DFT results

Nb2CTeS (space group P3m1) by PBEsol + spin-orbit coupling → ħω_ph at 50% of cumulative ρ(77 K) 19 meV
Mg3PdAg2 (space group P4/mmm) by r²SCAN → ħω_ph at 50% of cumulative ρ(77 K) 9.5 meV
WSi (space group P4/nmm) by PBEsol + spin-orbit coupling → ħω_ph at 50% of cumulative ρ(77 K) 19 meV
Ti3TaN4 (space group Pm-3m) by PBEsol + spin-orbit coupling → ħω_ph at 50% of cumulative ρ(77 K) 21 meV
YNiAl4 (space group Cmcm) by r²SCAN → ħω_ph at 50% of cumulative ρ(77 K) 16 meV
full-Heusler YPd2Sn by r²SCAN → ħω_ph at 50% of cumulative ρ(77 K) 3.1 meV
Sc3MgRu2 (space group P4/mmm) by r²SCAN → ħω_ph at 50% of cumulative ρ(77 K) 16 meV
Hf5ZnSb3 (space group P63/mcm) by PBEsol + spin-orbit coupling → ħω_ph at 50% of cumulative ρ(77 K) 11 meV
HfSn2 (space group P6222) by PBEsol + spin-orbit coupling → ħω_ph at 50% of cumulative ρ(77 K) 11 meV
Nb3Au2 (space group I4/mmm) by PBEsol + spin-orbit coupling → ħω_ph at 50% of cumulative ρ(77 K) 14 meV
SrPdCuGe2 (space group I-4m2) by r²SCAN → ħω_ph at 50% of cumulative ρ(77 K) 7.8 meV
1T-RhTe2 (space group P-3m1) by r²SCAN → ħω_ph at 50% of cumulative ρ(77 K) 7.9 meV
V7Ge (space group Pm-3) by r²SCAN → ħω_ph at 50% of cumulative ρ(77 K) 21 meV
Nb4GaC2 (space group R-3m) by r²SCAN → ħω_ph at 50% of cumulative ρ(77 K) 16 meV
CoIn3 (space group P42/mnm) by r²SCAN → ħω_ph at 50% of cumulative ρ(77 K) 9.7 meV
NdRhSi2 (space group Cmcm) by r²SCAN → ħω_ph at 50% of cumulative ρ(77 K) 11 meV
CsCl-type RhZn by r²SCAN → ħω_ph at 50% of cumulative ρ(77 K) 12 meV
BaPtSn3 (space group I4mm) by PBEsol + spin-orbit coupling → ħω_ph at 50% of cumulative ρ(77 K) 9.5 meV
Ti2V3C4 (space group C2/m) by r²SCAN → ħω_ph at 50% of cumulative ρ(77 K) 26 meV
HfRhIrZn (space group F-43m) by r²SCAN → ħω_ph at 50% of cumulative ρ(77 K) 12 meV
LaNi (space group Cmcm) by r²SCAN → ħω_ph at 50% of cumulative ρ(77 K) 7.8 meV
Sr2AgAl3 (space group Cm) by r²SCAN → ħω_ph at 50% of cumulative ρ(77 K) 12 meV
ScZrSnC (space group P63mc) by r²SCAN → ħω_ph at 50% of cumulative ρ(77 K) 12 meV
SrRh6As4 (space group P-6m2) by r²SCAN → ħω_ph at 50% of cumulative ρ(77 K) 13 meV